Calculated properties

Compound	Symmetry	Case	Theory	Remark	Calculated Eg [eV]	measured
C18H30Cl2O2P2PtS2	P-1	-	HSE06 hybrid DFT	-	3.82	-
Ba2YbPuO6	C2/m	-	r2SCAN meta-GGA	-	0.29	-
O3PrSc	Pnma	r2SCAN-optimized structure	CAM-B3LYP	4f levels left out	9.30	band gap = 4.74 eV
Y1.5Sc4.5WO12	R-3	random alloy	HSE06 hybrid DFT	-	4.71	-
ThTa2O7	C2/m	-	HSE06 hybrid DFT	-	4.27	-
VW	Fd-3m	-	HISS+SOC	-	0.00	-
LiAgUTe3	Cmcm	-	r2SCAN+rVV10	-	0.45	-
CdMg2O6Os	R3	-	r2SCAN meta-GGA	-	0.00	-
Ca2La2MgTi3O12	P1	-	DD-r2SCANH with spin-orbit coupling	-	4.27	-
Br2IIn	P-1	-	HSE06 hybrid DFT	-	2.88	-
hcp Ru	-	-1% [1-100] uniaxial strain	GGA-PBEsol	-	0.00	unstrained Ru (hexagonal, P63/mmc): band gap = 0 eV (a metal, no gap)
NbTaSi2C4	P3m1	-2.4% uniaxial strain along [11-20], other dimensions held	HSE06 hybrid DFT	-	0.00	-
PPdY	P2_1/m	-	HSE06 hybrid DFT	-	0.00	-
CuMnO2	C2/m	-	HSE06 hybrid DFT	-	2.03	-
Se2Si	I-42d	-	GLLB-SC	-	4.17	Se2Si (phase not stated): band gap = 2.4 eV
C6F4I2	P2_1/c	-	HSE06 hybrid DFT	-	4.03	-